Calculated properties

1. Ba2PtO4 (I4_1/acd, tetragonal): DFT (r2SCAN) volume of the unit cell (Z = 8) 879.2 Å³
2. AlInGa2O6 (Cm, monoclinic): SevenNet-l3i5+D3(BJ) (machine-learned potential) volume of the unit cell 226.1 Å³, number of formula units Z 2, volume per atom 11.31 Å³
3. Lu3AlO6 (Cmc21): PET-OMAD-S (machine-learned potential) volume of the unit cell 497.9 Å³, number of formula units Z 4, volume per atom 12.45 Å³
4. NbBSe (R-3m): r²SCAN+D3(BJ) volume of the unit cell (hexagonal axes, Z = 6) 269.3 Å³, volume per atom 14.96 Å³
5. TiTa2Nb3N6 (Cm, monoclinic): DFT-PBEsol volume of the unit cell 248.1 Å³, number of atoms in the cell 24, volume per atom 10.34 Å³
6. LaHo3S6 (P2_1/m, monoclinic): DFT (r2SCAN) volume of the unit cell (Z = 2) 474.4 Å³, volume per atom 23.72 Å³
7. RbCe3HgO7 (C2/m): DFT (r2SCAN) volume of the unit cell (48 atoms) 833.3 Å³
8. YCo3B2 (P6/mmm, hexagonal): r²SCAN+rVV10 volume of the unit cell (Z = 1) 64.02 Å³
9. Zr2AuCd (P4mm, tetragonal): AM05 volume of the unit cell (Z = 1) 80.56 Å³
10. cinnabar-type mercuric selenide (P3_121, trigonal): optB86b-vdW volume of the unit cell 158.4 Å³, number of formula units Z 3
11. HgPtBr5 (C2/c, monoclinic): r²SCAN+rVV10 volume of the unit cell (Z = 4) 788.8 Å³
12. Cd3HgS2Te2 (Pmm2, orthorhombic): Stillinger-Weber (force field) volume of the unit cell 233.0 Å³, number of formula units Z 1
13. Ga4PAs3 (Amm2): GFN1-xTB (tight binding) volume of the unit cell 377.8 Å³, number of atoms in the cell 16
14. LaPt3Sb (I4mm): DFT (r2SCAN) volume of the unit cell (Z = 2) 210.0 Å³
15. ThRh2Si2 (I4/mmm, tetragonal): DFT-PBEsol volume of the unit cell 167.2 Å³, number of formula units Z 2, volume per atom 16.72 Å³
16. HfZr (P-3m1, trigonal): DFT-PBEsol volume of the unit cell 88.22 Å³, number of formula units Z 2, volume per atom 22.05 Å³
17. SrMn2P2 (I4/mmm, tetragonal): DFT (r2SCAN) volume of the unit cell (Z = 2) 197.6 Å³
18. RhSnS (P2_1/c, monoclinic): MACE-MPA-0 (machine-learned potential) volume of the unit cell (Z = 4) 229.5 Å³
19. Pb2Cd3Cl2F8 (I4/mmm, tetragonal): r²SCAN+rVV10 volume of the unit cell (Z = 2) 470.7 Å³
20. LuGa2Ge2 (I4/mmm, tetragonal): PET-OMAD-S (machine-learned potential) volume of the unit cell 198.4 Å³, number of atoms in the cell 10
21. MnCo2O4 (I4_1/amd, tetragonal): DFT (LDA) volume of the unit cell 254.3 Å³, number of atoms in the cell 28
22. Ca2RuC18H18Br6 (P-3): r²SCAN+rVV10 volume of the unit cell (45 atoms) 533.2 Å³
23. Al3Ga5Te2Se2S4 (P1): SevenNet-l3i5 (machine-learned potential) volume of the unit cell 433.2 Å³, number of formula units Z 1
24. 4H-silicon carbide: DFT-PBE volume of the unit cell 83.96 Å³, number of formula units Z 4